Formula, Symmetry, Method, Entropy (298.15 K) [J/(mol K)], experimental value
B₃As₂Sb, P3m1, DFT-PBEsol, 106.38, -
ordered Ga₀.₅Al₀.₅N, P3m1, DFT-PBEsol, 27.00, -
NiTiSi₄, R3̄m, DFT (r2SCAN), 126.78, -
LiNaSe, P4/nmm, PET-OMAD-S (machine-learned potential), 94.86, -
PdSi, P4/nmm, DFT-PBEsol, 58.16, -
CdPb₂Se₃, P3̄m1, DFT-PBEsol, 292.92, -
SnSi₅, P3m1, PET-OMAD-S (machine-learned potential), 148.20, -
CuSiAsS, R3m, DFT (r2SCAN), 110.00, -
PdIr, P6̄m2, DFT (r2SCAN), 78.08, -
Rh, P6₃/mmc, DFT-PBEsol, 31.41, "Rh (fcc, Fm-3m): standard entropy = 31.51 J/(mol K) (298.15 K)"
SnMgCa, P4/nmm, DFT (r2SCAN), 107.07, -
AgScSe₂, P3̄m1, PET-OMAD-S (machine-learned potential), 162.16, -